Simulation summary

When RaPtH<sub>6</sub> in #166 is calculated with r2SCAN shifted to the HSE06 gap, the long-wavelength index of refraction is 2.01, the clamped-ion dielectric permittivity ε(∞) is 4.06, the refractive index n (λ = 589 nm) is 2.08, the birefringence Δn at long wavelengths is 0.000, the refractive-index anisotropy at 589 nm is 0.000 and the Abbe number V<sub>d</sub> is 22.